First-principles data

At the r2SCAN+rVV10 level, aluminum telluride (space group Cc) shows an electron band mass of 0.54 m0. According to r2SCAN+rVV10, the BaAgAsS3(11-1) surface (space group C2/m) (half a layer of S termination above As) has a specific surface energy of 0.45 J/m2. According to DFT-r2SCAN, calcium platinum nitride (Ca8PtN4) (space group F-43m) has a one-dimensional r.m.s. amplitude of vibration of calcium atoms at 0 K of 0.052 Å, a one-dimensional r.m.s. amplitude of vibration of platinum atoms at 0 K of 0.045 Å and a one-dimensional r.m.s. amplitude of vibration of nitrogen atoms at 0 K of 0.064 Å. At the r2SCAN with HSE06 band edges level, the V_W defect in yttrium tungsten nitride (YWN3) (space group P21/m) (chemical potential limit: equilibrium with host decomposition phases) shows a defect formation enthalpy with the Fermi energy at midgap of 5.33 eV. At the r2SCAN+rVV10 shifted to the HSE06 gap level, cesium strontium vanadium sulfide (CsSrVS4) (space group P21/m) shows a calculated absorption onset relative to the band gap of 0.25 eV, an optical absorption edge at 10 μm⁻¹ (direct transitions only) of 2.84 eV, an absorption coefficient at 589 nm from direct transitions of 0.00 per μm and an ideal solar cell efficiency for a 0.5 μm thick absorber with direct absorption only of 8.7 %. At the MS0 level, CaAu2SiSe4 (space group I222) shows a volume of 27.5 Å³ per atom. At the DFT-r2SCAN level, Sc2ZnIn5 intermetallic (space group Amm2) shows an interband imaginary permittivity ε″ at 3 eV of 17 and an interband imaginary permittivity ε″ at 5 eV of 5.9. According to r2SCAN+rVV10, yttrium lanthanum aluminum oxide glass (Y0.86La0.08Al0.06O1.5) (remark: a learned potential made the glass) has a harmonic lattice specific heat CV at 100 K of 0.191 J g⁻¹ K⁻¹, a harmonic lattice specific heat CV at 150 K of 0.290 J g⁻¹ K⁻¹, a harmonic lattice specific heat CV at 200 K of 0.362 J g⁻¹ K⁻¹, a harmonic lattice specific heat CV at 250 K of 0.411 J g⁻¹ K⁻¹, a harmonic lattice specific heat CV at 300 K of 0.444 J g⁻¹ K⁻¹ and a harmonic lattice specific heat CV at 400 K of 0.485 J g⁻¹ K⁻¹.